First-principles data

Ca3SiO4Br2 in P-1, no. 2 / r²SCAN / 24 component of the elastic stiffness tensor in Voigt notation: -0.1 GPa / 25 component of the elastic stiffness tensor in Voigt notation: 7.3 GPa / 26 component of the elastic stiffness tensor in Voigt notation: 4.9 GPa / 34 component of the elastic stiffness tensor in Voigt notation: 0.0 GPa / 35 component of the elastic stiffness tensor in Voigt notation: 3.7 GPa / 36 component of the elastic stiffness tensor in Voigt notation: 0.4 GPa
TiCdCs2S4 in Fddd, no. 70 / r2SCAN+rVV10 / calculated VBM–CBM gap: 2.52 eV